Computed values

| Formula | Symmetry | Functional | Conventional cell volume (Z = 4) [Å³] |
|---|---|---|---|
| LaMgBi | I4/mmm, No. 139 | DFT (r2SCAN) | 355.9 |